Simulation summary

With r2SCAN+rVV10, we obtain for Si–Al–O–N glass (35.8 at.% Si, 4.9 at.% Al, 20.2 at.% O and 39.2 at.% N) (remark: a learned potential made the glass) a harmonic lattice specific heat CV at 100 K of 0.181 J/g·K, a harmonic lattice specific heat CV at 150 K of 0.335 J/g·K, a harmonic lattice specific heat CV at 200 K of 0.476 J/g·K, a harmonic lattice specific heat CV at 250 K of 0.599 J/g·K, a harmonic lattice specific heat CV at 300 K of 0.703 J/g·K and a harmonic lattice specific heat CV at 400 K of 0.859 J/g·K.
Calculations on amorphous (SiO2)0.686(Al2O3)0.142(SrO)0.13(B2O3)0.041 with r2SCAN+rVV10 (remark: a learned potential made the glass) yield a harmonic lattice specific heat CV at 500 K of 0.893 J/g·K and a harmonic lattice specific heat CV at 600 K of 0.948 J/g·K.
Calculations on amorphous Zn77Ge13Si10 oxide with r2SCAN+rVV10 (remark: a learned potential made the glass) yield a harmonic lattice specific heat CV at 100 K of 0.239 J/g·K, a harmonic lattice specific heat CV at 150 K of 0.338 J/g·K, a harmonic lattice specific heat CV at 200 K of 0.414 J/g·K, a harmonic lattice specific heat CV at 250 K of 0.471 J/g·K, a harmonic lattice specific heat CV at 300 K of 0.513 J/g·K and a harmonic lattice specific heat CV at 400 K of 0.569 J/g·K.
Calculations on amorphous Zn30Sn28In24Ga18 oxide with r2SCAN+rVV10 (remark: a learned potential made the glass) yield a harmonic lattice specific heat CV at 100 K of 0.183 J/g·K, a harmonic lattice specific heat CV at 150 K of 0.266 J/g·K, a harmonic lattice specific heat CV at 200 K of 0.331 J/g·K, a harmonic lattice specific heat CV at 250 K of 0.378 J/g·K, a harmonic lattice specific heat CV at 300 K of 0.412 J/g·K and a harmonic lattice specific heat CV at 400 K of 0.456 J/g·K.
With r2SCAN+rVV10, we obtain for Zr17.2Ta8.6Hf6.1O68.1 glass (remark: a learned potential made the glass) a harmonic lattice specific heat CV at 500 K of 0.419 J/g·K and a harmonic lattice specific heat CV at 600 K of 0.433 J/g·K.
With r2SCAN+rVV10, we obtain for AsTeSe glass (atomic ratio As:Te:Se = 5:25:70) (remark: a learned potential made the glass) a harmonic lattice specific heat CV at 100 K of 0.209 J/g·K, a harmonic lattice specific heat CV at 150 K of 0.239 J/g·K, a harmonic lattice specific heat CV at 200 K of 0.253 J/g·K, a harmonic lattice specific heat CV at 250 K of 0.260 J/g·K, a harmonic lattice specific heat CV at 300 K of 0.264 J/g·K and a harmonic lattice specific heat CV at 400 K of 0.268 J/g·K.
With r2SCAN+rVV10, we obtain for Al22.4B8.8Y8.8O60 glass (remark: a learned potential made the glass) a harmonic lattice specific heat CV at 100 K of 0.224 J/g·K, a harmonic lattice specific heat CV at 150 K of 0.365 J/g·K, a harmonic lattice specific heat CV at 200 K of 0.484 J/g·K, a harmonic lattice specific heat CV at 250 K of 0.581 J/g·K, a harmonic lattice specific heat CV at 300 K of 0.658 J/g·K and a harmonic lattice specific heat CV at 400 K of 0.767 J/g·K.
Calculations on amorphous (In2O3)0.537(SnO2)0.374(Al2O3)0.089 with r2SCAN+rVV10 (remark: a learned potential made the glass) yield a harmonic lattice specific heat CV at 100 K of 0.164 J/g·K, a harmonic lattice specific heat CV at 150 K of 0.241 J/g·K, a harmonic lattice specific heat CV at 200 K of 0.302 J/g·K, a harmonic lattice specific heat CV at 250 K of 0.347 J/g·K, a harmonic lattice specific heat CV at 300 K of 0.380 J/g·K and a harmonic lattice specific heat CV at 400 K of 0.422 J/g·K.
With r2SCAN, we obtain for NiB glass (atomic ratio Ni:B = 81:19) (remark: a learned potential made the glass) a harmonic lattice specific heat CV at 100 K of 0.227 J/g·K, a harmonic lattice specific heat CV at 150 K of 0.321 J/g·K, a harmonic lattice specific heat CV at 200 K of 0.377 J/g·K, a harmonic lattice specific heat CV at 250 K of 0.413 J/g·K, a harmonic lattice specific heat CV at 300 K of 0.436 J/g·K and a harmonic lattice specific heat CV at 400 K of 0.462 J/g·K.
With r2SCAN+rVV10, we obtain for GeTeSe glass (atomic ratio Ge:Te:Se = 26:50:24) (remark: a learned potential made the glass) a harmonic lattice specific heat CV at 100 K of 0.185 J/g·K, a harmonic lattice specific heat CV at 150 K of 0.213 J/g·K, a harmonic lattice specific heat CV at 200 K of 0.225 J/g·K, a harmonic lattice specific heat CV at 250 K of 0.232 J/g·K, a harmonic lattice specific heat CV at 300 K of 0.236 J/g·K and a harmonic lattice specific heat CV at 400 K of 0.240 J/g·K.
With r2SCAN+rVV10, we obtain for amorphous Ge39Sb19Te22Se20 (remark: a learned potential made the glass) a harmonic lattice specific heat CV at 500 K of 0.258 J/g·K and a harmonic lattice specific heat CV at 600 K of 0.259 J/g·K.
Calculations on Si26.5Zn10.3O63.2 glass with r2SCAN+rVV10 (remark: a learned potential made the glass) yield a harmonic lattice specific heat CV at 500 K of 0.829 J/g·K and a harmonic lattice specific heat CV at 600 K of 0.877 J/g·K.
With r2SCAN+rVV10, we obtain for Ta20.6Hf6.5Nb2.4O70.5 glass (remark: a learned potential made the glass) a harmonic lattice specific heat CV at 100 K of 0.130 J/g·K, a harmonic lattice specific heat CV at 150 K of 0.189 J/g·K, a harmonic lattice specific heat CV at 200 K of 0.235 J/g·K, a harmonic lattice specific heat CV at 250 K of 0.270 J/g·K, a harmonic lattice specific heat CV at 300 K of 0.296 J/g·K and a harmonic lattice specific heat CV at 400 K of 0.331 J/g·K.
With r2SCAN+rVV10, we obtain for Si18.2Al10.5B7.6O63.6 glass (remark: a learned potential made the glass) a harmonic lattice specific heat CV at 100 K of 0.276 J/g·K, a harmonic lattice specific heat CV at 150 K of 0.433 J/g·K, a harmonic lattice specific heat CV at 200 K of 0.567 J/g·K, a harmonic lattice specific heat CV at 250 K of 0.680 J/g·K, a harmonic lattice specific heat CV at 300 K of 0.775 J/g·K and a harmonic lattice specific heat CV at 400 K of 0.921 J/g·K.
Calculations on amorphous Hf oxynitride with 39% N with r2SCAN+rVV10 (remark: a learned potential made the glass) yield a harmonic lattice specific heat CV at 100 K of 0.108 J/g·K, a harmonic lattice specific heat CV at 150 K of 0.157 J/g·K, a harmonic lattice specific heat CV at 200 K of 0.196 J/g·K, a harmonic lattice specific heat CV at 250 K of 0.225 J/g·K, a harmonic lattice specific heat CV at 300 K of 0.247 J/g·K and a harmonic lattice specific heat CV at 400 K of 0.275 J/g·K.
Calculations on GeSbSe glass (atomic ratio Ge:Sb:Se = 25:20:55) with r2SCAN+rVV10 (remark: a learned potential made the glass) yield a harmonic lattice specific heat CV at 500 K of 0.285 J/g·K and a harmonic lattice specific heat CV at 600 K of 0.287 J/g·K.